Simulation summary

Within DFT-HSE06, Ti substituting for Si next to O at an interstitial site (Ti_Si–O_i) in 4H-SiC is found to have a binding energy (positive if they attract) (Fermi level at the valence band's top) of 0.85 eV, a binding energy (positive if they attract) (Fermi level at mid-gap) of 1.15 eV, a binding energy (positive if they attract) (Fermi level at the conduction band's bottom) of 0.88 eV and a binding energy (positive if they attract) (between neutral defects) of 1.15 eV.
Within DFT-r2SCAN, Mg substituting for Hf next to Si substituting for Hf (Mg_Hf–Si_Hf) in polar orthorhombic HfO2 [Pca21, No. 29] is found to have a binding energy (positive if they attract) (Mg_Hf(-2) + Si_Hf(0) → Mg_Hf–Si_Hf(-2)) of 0.35 eV and a binding energy (positive if they attract) (Mg_Hf(-2) + Si_Hf(-1) → Mg_Hf–Si_Hf(-3)) of 0.17 eV.